* Ni3InAl2 (No. 123): DFT-PBEsol (ρλ)_ab 7.796 10⁻¹⁶ Ω m², ρ0λ along c 14.87 10⁻¹⁶ Ω m², polycrystalline Poisson's ratio ν (Hill average) 0.309, vL (polycrystal) 5.783 km s⁻¹, transverse sound velocity vt of the polycrystalline aggregate 3.042 km s⁻¹, Debye temperature (elastic) 433.0 K
* Pt2AuZn3 (P4/mmm): DFT-PBEsol (ρλ)_ab 12.89 10⁻¹⁶ Ω m², ρ0λ along c 9.320 10⁻¹⁶ Ω m², polycrystalline Poisson's ratio ν (Hill average) 0.370, vL (polycrystal) 4.016 km s⁻¹, transverse sound velocity vt of the polycrystalline aggregate 1.823 km s⁻¹, Debye temperature (elastic) 251.3 K